## tetragonal LiAgSO4 (space group I-4, No. 82)
DFT-PBEsol results
bulk modulus: 49 GPa

## hexagonal Sr6GaN5 (space group P63/mcm, No. 193)
r2SCAN+rVV10 results
bulk modulus: 69 GPa

## tetragonal Ti4MoIr3 (space group I4/mmm, No. 139)
DFT-r2SCAN results
bulk modulus: 231 GPa

## rhombohedral Rh4CuGa3 (space group R-3m, No. 166)
DFT-r2SCAN results
bulk modulus: 213 GPa

## cubic zinc chromite (space group Fd-3m, No. 227)
optB88-vdW results
bulk modulus: 185 GPa
measured: bulk modulus 183.1 GPa (spinel)

## tetragonal Fe5Pb (space group P4/mmm, No. 123)
DFT-PBEsol results
bulk modulus: 120 GPa

## matlockite-type bismuth oxide iodide
r2SCAN+rVV10 results
bulk modulus: 37 GPa

## NaMoO3F (space group P21/m)
DFT-r2SCAN results
bulk modulus: 51 GPa